With HSE, we obtain for Li6FeF8 in Immm, No. 71 a largest sphere-integrated Fe moment magnitude of 3.43 μB.
Calculations on BeSiB in F-43m, No. 216 with HISS yield a mean atomic volume of 9.6 Å³ per atom.
Calculations on AgIn2SbTe2 in Cmc2_1, No. 36 with r2SCAN+rVV10 yield a C44 of 11.3 GPa, a C55 of 10.8 GPa and a C66 of 13.2 GPa.
Calculations on ZnIn2Te4 in P-42m, No. 111 with r2SCAN+rVV10 yield an E_above_hull of 0.0 meV per atom, an atomisation energy per atom of 2.90 eV/atom, a mass density of 5.71 g cm⁻³ and an E_form (SOC) of -0.463 eV/atom. In the lab, ZnIn2Te4 (defect chalcopyrite, I-4) shows a density of 5.83 g/cm³.
With r²SCAN, we obtain for Mg2Ga2O5 in C2, No. 5 a heat of formation of -2.50 eV/atom.
Calculations on YNbCo2Sb2 in Pmn2_1, No. 31 with r²SCAN yield a C44 of 55.2 GPa, a C55 of 64.6 GPa and a C66 of 97.5 GPa.
With r²SCAN, we obtain for MoFeSi in F-43m, No. 216 a heat of formation of -0.22 eV/atom.
With r2SCAN+rVV10, we obtain for NbIr(101) [P4/mmm] on NbP(001) [I4_1md] a minimum distance across the interface d_min of 2.67 Å.
With HSE06 + spin-orbit coupling, we obtain for negative charge carriers (e⁻) in SrSnS3 in Pnma, No. 62 a thermopower at room temperature for a doping level of 1e+18 cm⁻³ of -516 μV/K, a thermopower at room temperature for a doping level of 1e+19 cm⁻³ of -320 μV/K, a thermopower at room temperature for a doping level of 1e+20 cm⁻³ of -144 μV/K and a thermopower at room temperature for a doping level of 1e+21 cm⁻³ of -34 μV/K.
Calculations on Zr6PtAl2 in P-62m, No. 189 with r²SCAN yield a ρλ along the worst axis of 26.1 ×10⁻¹⁶ Ω m².
Calculations on CaY2AlN in P4/mmm, No. 123 with r²SCAN yield an imaginary part of the dielectric constant due to interband transitions at 0.5 eV of 26, an imaginary part of the dielectric constant due to interband transitions at 0.75 eV of 16, an imaginary part of the dielectric constant due to interband transitions at 1 eV of 14, an imaginary part of the dielectric constant due to interband transitions at 1.25 eV of 11, an imaginary part of the dielectric constant due to interband transitions at 1.5 eV of 12 and an imaginary part of the dielectric constant due to interband transitions at 2 eV of 16.
Calculations on HoN in Fm-3m (at 600 K) with r²SCAN yield a frequency at 50% cumulative lattice thermal conductivity for 100 nm grains of 126 cm^-1 and a frequency at 90% cumulative lattice thermal conductivity for 100 nm grains of 360 cm^-1.